First-principles data

Calculations on La2O8PTa [P21] with DFT-HSE06 yield an atomic volume of 13.8 Å³ per atom.
With r2SCAN+rVV10 shifted to the HSE06 gap, we obtain for Cl6GePmTl [P-31c] a static index of refraction (electronic only) of 1.93, a clamped-ion dielectric permittivity ε(∞) of 3.72, a n(589 nm) of 1.99, an optical birefringence (λ → ∞) of 0.038, a refractive-index anisotropy at 589 nm of 0.046 and an Abbe's number of 20.
Calculations on K3ScSe6Tm2 [C2/m] with DFT-HSE06 (remark: 4f levels left out) yield a calculated direct band gap of 3.21 eV.
With DFT-r2SCAN, we obtain for the (130) surface plane of Ga3Rh2Sr [Cmcm] a surface energy per unit area of 1.19 J/m².
Calculations on Cl9Mn2Rb3Sn [P-3m1] with r2SCAN+U+rVV10 yield a Mn spin moment magnitude (with SOC) of 4.44 μB.
Calculations on Ge3S6Sb2 [R3m] with DFT-r2SCAN (remark: doubtful: it includes the strain energy of another functional's geometry) yield a formation enthalpy of -0.18 eV/atom.
With DFT-r2SCAN, we obtain for Co2IrNi8 [C2/m] a single-crystal elastic constant C44 of 161 GPa, a single-crystal elastic constant C55 of 82.2 GPa, a single-crystal elastic constant C66 of 155 GPa, a single-crystal elastic constant C15 of -21.3 GPa, a single-crystal elastic constant C25 of -15.0 GPa and a single-crystal elastic constant C35 of 31.1 GPa.
Calculations on Be2CdSe5Zn2 [R3m] with DFT-PBEsol yield a lowest zone-centre optic mode frequency (negative when imaginary) of 33.58 cm⁻¹, a mean clamped-ion dielectric constant of 6.965 and a mean long-wavelength refractive index of 2.639.
Calculations on Cd4Se3Te [Pmm2] (T/K = 300) with r2SCAN+rVV10 yield a lattice thermal conductivity κL of 3.7 W/(m·K), a κ_lat without phonon-isotope scattering of 3.8 W/(m·K), a lattice thermal conductivity κL for 100 nm grains of 2.0 W/(m·K), a lattice contribution to the thermal diffusivity of 2.8 mm²/s, a heat capacity at constant volume (Cv) of 1.34 MJ/(m³ K) and a specific-heat-weighted anharmonic phonon linewidth in percent of frequency of 3.0.
Calculations on Cu2Pt3W [P4/mmm] with PET-OMAD-S (machine-learned potential) yield a lowest zone-centre optic mode frequency (negative when imaginary) of 61.45 cm⁻¹.
Calculations on GaAlS3 [Cmc21] with r2SCAN+rVV10 yield a calculated hydrostatic deformation potential of the lowest direct gap (dE/d ln V) of 3.23 eV and a bulk modulus of 36.4 GPa.
With SCAN, we obtain for Ti2WCu [P4/mmm] a formation enthalpy of -0.10 eV/atom.
With DFT-HSE06, we obtain for Sr2YTcO6 [P21/c] a calculated energy gap of 1.44 eV.
Calculations on AgMg2WO6 [P1] (at 300 K) with DFT-r2SCAN yield a Λ_median of heat-carrying phonons of 31 nm, a κ-weighted median phonon speed of 2.9 km s⁻¹ and a median lifetime of heat-carrying phonons of 8.7 ps.
With DFT-r2SCAN, we obtain for HfZr2NiRu2Al3 [Amm2] an average atomic basin volume of hafnium from Bader analysis of 14.0 Å3, an average atomic basin volume of zirconium from Bader analysis of 13.9 Å3, an average atomic basin volume of nickel from Bader analysis of 24.6 Å3, an average atomic basin volume of ruthenium from Bader analysis of 25.7 Å3 and an average atomic basin volume of aluminum from Bader analysis of 10.3 Å3.
With DFT-r2SCAN, we obtain for Al5Ga12Zn2 [C2/m] a bulk resistivity times mean free path along the axis where the product is largest of 11.0 ×10⁻¹⁶ Ω m².
Calculations on BeHgS2 [Cm] with DFT-r2SCAN yield a calculated energy gap of 1.49 eV.
With DFT-r2SCAN, we obtain for AlFeY [Imma] an yttrium electric field gradient (Vzz) of -2.53 ×10²¹ V/m², a quadrupole asymmetry parameter for yttrium of 0.72, an iron electric field gradient (Vzz) of 3.32 ×10²¹ V/m², a quadrupole asymmetry parameter for iron of 0.82, an aluminum electric field gradient (Vzz) of 1.41 ×10²¹ V/m² and a quadrupole asymmetry parameter for aluminum of 0.02.
With DFT-r2SCAN, we obtain for As2CaPd5 [Immm] a bulk modulus of 120 GPa.
Calculations on the (010) surface plane of C20GeSi19 [Pm] with r2SCAN+rVV10 yield a surface EA (semi-local DFT) of 3.30 eV and a surface semilocal IP of 5.84 eV.
With DFT-r2SCAN, we obtain for AlB2Ti2 [Cmmm] a bulk resistivity times mean free path along the axis where the product is largest of 30.8 ×10⁻¹⁶ Ω m².
Calculations on Ag2GeS2Se [Cmc21] with LAK yield a calculated energy gap of 1.16 eV.
Calculations on ThO2 [Fm-3m] with DFT-r2SCAN yield a me* of 2.00 m_e.
With BEEF-vdW, we obtain for the (010) surface plane of BeS2Zn [Cm] (5.4 Å thick layer) (remark: doubtful: it includes the strain energy of another functional's geometry) a surface energy per unit area of 0.57 J/m².